DFT results

## La2Au3Sn in Pmm2
DFT (r2SCAN) results
elastic stiffness constant C44: 32.6 GPa
elastic stiffness constant C55: 23.1 GPa
elastic stiffness constant C66: 24.7 GPa

## Li2NpSbTe4 in P2/m
r2SCAN+rVV10 results
convex hull distance ΔE_hull: 40 meV/atom
cohesive energy: 3.50 eV/atom
ρ: 6.31 g/cm^3
formation energy per atom including spin-orbit coupling: -0.852 eV/atom

## CeTiO3Cl in C2/m
r2SCAN+U results
formation energy per atom: -3.40 eV/atom

## Cd2Cs2HgSe4 in C2/m
r2SCAN+rVV10 results
convex hull distance ΔE_hull: 45 meV/atom
cohesive energy: 2.66 eV/atom
ρ: 5.94 g/cm^3
formation energy per atom including spin-orbit coupling: -0.906 eV/atom

## Co6Sc5Zr in Cmmm
DFT (r2SCAN) results
minimum Sc–Co interatomic distance: 2.71 Å
minimum Zr–Co interatomic distance: 2.71 Å

## Bi2BrISe2 in Pm
MACE-MPA-0+D3(BJ) (machine-learned potential) results
remark: without LO-TO splitting
ω_max(Γ): 177 cm⁻¹

## AlNiRu2Ti2 in P3m1, neutral Al-on-Ti antisite (Al_Ti) (next to 3 Al, 3 Ni, 5 Ru and 3 Ti), simulation box of 36 atoms
DFT (PBEsol) results
near-Fermi-level density of states (DOS, window half-width ≈ 0.4 eV): 0.662 states/eV per atom

## C2H4Cl2Pt in P-1
r2SCAN+rVV10 shifted to the HSE06 gap results
n (λ = 589 nm, E nearly ⊥ ab): 1.80
refractive index at 589 nm in a direction 8° from the a axis: 2.05
refractive index for 589 nm light polarised at an angle of 11° to the b-axis: 2.11

## Au4Cu5Pt in P4/mmm
DFT (r2SCAN) results
density of states at the Fermi energy: 0.29 per eV per atom

## IrSb3 in Im-3
HSE06+D3 results
Debye temperature θD: 323 K
experiment: Debye temperature = 303 K (skutterudite)

## O3RhSr in I4/mcm
DFT (r2SCAN) results
R(450 nm): 32 %
R(550 nm): 43 %
R(633 nm): 44 %
R(650 nm): 44 %

## chalcopyrite As2MgSn
r2SCAN+rVV10 results
Pugh's ductility index (B/G): 2.24
longitudinal sound velocity vL: 4.44 km/s
transverse sound velocity: 2.35 km/s
average acoustic velocity: 2.63 km/s
Debye temperature θD: 259 K
theoretical minimum κL: 0.56 W/m·K

## RbK3Zn2Pb2 in Pm
DFT (r2SCAN) results
convex hull distance ΔE_hull: 7 meV/atom
cohesive energy: 1.70 eV/atom
ρ: 4.14 g/cm^3
formation energy per atom including spin-orbit coupling: -0.224 eV/atom

## LaRhSiN in P4/nmm
optB88-vdW results
near-Fermi-level density of states (DOS, window half-width ≈ 0.2 eV): 0.368 states/eV per atom

## AgCaPaS4 in Imma
hybrid DFT (HSE06) results
calculated energy band gap: 2.73 eV

## Rh4Sn3Te in Pm
DFT (r2SCAN) results
bulk elastic modulus: 139 GPa

## Ag2F6Tl in P21/c
DFT (r2SCAN) results
density of states at the Fermi energy: 0.23 per eV per atom

## Ca3Cu2 in P4/mbm
DFT (r2SCAN) results
bulk elastic modulus: 34 GPa

## Co2PdRhSe6 in R3
DFT (r2SCAN) results
V/N: 18.2 A^3/atom

## Hf2IrTc in Fm-3m
DFT (r2SCAN) results
Hf 5d projected DOS at the Fermi level (states/eV per Hf atom): 0.13
Tc 4d projected DOS at the Fermi level (states/eV per Tc atom): 0.11
Ir 5d projected DOS at the Fermi level (states/eV per Ir atom): 0.051

## SbTi12Zn3 in Pmmm
DFT (r2SCAN) results
Vzz(Sb): 2.20 ×10²¹ V/m²
ηQ(Sb): 0.05
magnitude of e²qQ/h at the Sb site: 28.9 MHz
max. NQR freq. (Sb): 8.67 MHz

## Sr2YAlCr2O7 in Ima2
r2SCAN+U results
Vzz(Al): -3.01 ×10²¹ V/m²
ηQ(Al): 0.11
magnitude of e²qQ/h at the Al site: 10.7 MHz
max. NQR freq. (Al): 3.20 MHz
Vzz(Cr): 3.96 ×10²¹ V/m²
ηQ(Cr): 0.21

## alpha-PdTi
DFT (PBEsol) results
formation energy per atom: -0.57 eV/atom

## BaS3Sr2 in Immm, temperature: 300 K
r2SCAN+rVV10 results
κL,a: 6.3 W/m·K
lattice thermal conductivity κl in the b direction: 6.3 W/m·K
κL,c: 5.5 W/m·K

## MnFe3O5 in Cmcm, (132) surface, ending in O (out of FeO) over Fe (out of FeO) and O
r2SCAN+U results
magnetic moment within the atomic spheres of the uppermost Fe atoms: 3.17 μ_B
magnetic moment within the atomic spheres of the uppermost Mn atoms: 3.86 μ_B

## Ag2F8Mn in C2/m
r2SCAN+U shifted to the HSE06 gap results
calculated absorption threshold measured from the band-gap energy: 0.05 eV
direct absorption onset at α = 10 μm⁻¹: 2.69 eV
direct absorption coefficient at 589 nm: 0.00 per μm
maximum theoretical PV efficiency for a 0.5-micrometer-thick absorber (direct absorption only): 11.2 %

## Sc5Si2Te2 in Cmce, (110) surface, 12.9 Å film
DFT (PBEsol) results
near-Fermi-level density of states (DOS, window half-width ≈ 0.2 eV): 1.033 states/eV per atom

## C in Fd-3m, p-type carriers
HSE06+SOC results
Seebeck coefficient S at T = 900 K and doping concentration 1e+18 cm⁻³: 667 μV/K
Seebeck coefficient S at T = 900 K and doping concentration 1e+19 cm⁻³: 469 μV/K
Seebeck coefficient S at T = 900 K and doping concentration 1e+20 cm⁻³: 274 μV/K
Seebeck coefficient S at T = 900 K and doping concentration 1e+21 cm⁻³: 104 μV/K

## BeMg3S2Se2 in R3m
TPSSh results
calculated energy band gap: 3.63 eV

## Cu3O2Se2Sr2 in I4/mmm
DFT (r2SCAN) results
elastic stiffness constant C11: 165 GPa
elastic stiffness constant C12: 64.1 GPa
elastic stiffness constant C13: 44.4 GPa
elastic stiffness constant C33: 96.3 GPa
elastic stiffness constant C44: 36.8 GPa
elastic stiffness constant C66: 52.3 GPa

## Ca2F8NaV in Cmmm
hybrid DFT (HSE06) results
max. abs. magnetic moment per V atom (within atomic spheres): 1.54 μ_B

## IrNiSi in Pnma, (110) face, non-spin-polarized
DFT (r2SCAN) results
WF: 4.97 eV